DFT results

| Crystal | Space group | Theory | Unit cell volume [Å³] | Number of formula units Z |
|---|---|---|---|---|
| Rh2Cu3 | C2/m | DFT-HSE06 | 127.6 | 2 |